First-principles data

| Compound | Symmetry | Theory | Result |
|---|---|---|---|
| SnSbF5 | Pbcm, No. 57 | r2SCAN+rVV10 | minimum Sb–F interatomic distance 1.95 Å; minimum Sn–F interatomic distance 2.15 Å |
| K3HoAc2Se6 | C2/m | r2SCAN+rVV10 | minimum Ho–Se interatomic distance 2.90 Å; minimum Ac–Se interatomic distance 3.10 Å; minimum K–Se interatomic distance 3.28 Å |
| YRhGa | Pnma, No. 62 | DFT-r2SCAN | minimum Rh–Ga interatomic distance 2.55 Å; minimum Y–Rh interatomic distance 2.93 Å |
| La3Mg | Imm2, No. 44 | DFT-r2SCAN | minimum La–Mg interatomic distance 3.41 Å; La–La nearest-neighbor distance 3.51 Å |
| BaTiPt | P4/nmm, No. 129 | DFT-r2SCAN | minimum Ti–Pt interatomic distance 2.57 Å; minimum Ba–Ti interatomic distance 3.54 Å |
| CsCaVO4 | P2_1/m, No. 11 | DFT-r2SCAN | minimum V–O interatomic distance 1.69 Å; minimum Ca–O interatomic distance 2.33 Å; minimum Cs–O interatomic distance 2.95 Å |
| Ag3SnI2F6 | C2/m, No. 12 | DFT-r2SCAN | minimum Sn–F interatomic distance 1.98 Å; minimum Ag–F interatomic distance 2.49 Å; minimum Ag–I interatomic distance 2.72 Å |
| Sn3Sb | C222, No. 21 | r2SCAN+rVV10 | Sn–Sn nearest-neighbor distance 3.04 Å; minimum Sn–Sb interatomic distance 3.07 Å |
| Cs2LaPu3O12 | C2/m, No. 12 | DFT-r2SCAN | minimum Pu–O interatomic distance 1.83 Å; minimum La–O interatomic distance 2.35 Å; minimum Cs–O interatomic distance 3.12 Å |
| Y2Pd2Si | C2/c, No. 15 | DFT-r2SCAN | minimum Pd–Si interatomic distance 2.55 Å; minimum Y–Pd interatomic distance 2.90 Å |
| Sc3BrCl7 | Cm, No. 8 | r2SCAN+rVV10 | minimum Sc–Cl interatomic distance 2.49 Å; minimum Sc–Br interatomic distance 2.71 Å |
| Y3MgAu2 | P4/mmm, No. 123 | DFT-r2SCAN | minimum Y–Au interatomic distance 3.04 Å; minimum Y–Mg interatomic distance 3.33 Å |
| KNa2Sn2I7 | Imm2 | r2SCAN+rVV10 | minimum Sn–I interatomic distance 2.99 Å; minimum Na–I interatomic distance 3.14 Å; minimum K–I interatomic distance 3.70 Å |
| half-Heusler YAuSn | F-43m, No. 216 | DFT-r2SCAN | minimum Au–Sn interatomic distance 2.90 Å; minimum Y–Au interatomic distance 2.90 Å |
| GdNi(SO4)(OH)3 | Pnma | r2SCAN+U | minimum H–O interatomic distance 0.97 Å; minimum S–O interatomic distance 1.47 Å; minimum Ni–O interatomic distance 2.02 Å; minimum Gd–O interatomic distance 2.32 Å |
| ordered Zr0.25Ti0.75 | Pmm2, No. 25 | DFT-r2SCAN | Ti–Ti nearest-neighbor distance 2.92 Å; minimum Zr–Ti interatomic distance 2.96 Å |